DFT results

MgZnSnO₄ (Imma), conduction electrons by r²SCAN with spin–orbit coupling → Seebeck coefficient at 300 K (doping 1e+18 per cm³) -331 μV/K, Seebeck coefficient at 300 K (doping 1e+19 per cm³) -150 μV/K, Seebeck coefficient at 300 K (doping 1e+20 per cm³) -41 μV/K
AlSnSe₂ (I4/mcm), mobile holes (h⁺) by HSE06 with spin–orbit coupling → Seebeck coefficient at 300 K (doping 1e+18 per cm³) -3 μV/K, Seebeck coefficient at 300 K (doping 1e+19 per cm³) -3 μV/K, Seebeck coefficient at 300 K (doping 1e+20 per cm³) -3 μV/K, Seebeck coefficient at 300 K (doping 1e+21 per cm³) -3 μV/K
Ga3AsS3 (Cm), electrons by HSE06 with spin–orbit coupling → Seebeck coefficient at 300 K (doping 1e+18 per cm³) -292 μV/K, Seebeck coefficient at 300 K (doping 1e+19 per cm³) -126 μV/K, Seebeck coefficient at 300 K (doping 1e+20 per cm³) -62 μV/K
In₂GeS₄ (Pnma), conduction electrons by HSE06 with spin–orbit coupling → Seebeck coefficient at 300 K (doping 1e+18 per cm³) -335 μV/K, Seebeck coefficient at 300 K (doping 1e+19 per cm³) -153 μV/K, Seebeck coefficient at 300 K (doping 1e+20 per cm³) -43 μV/K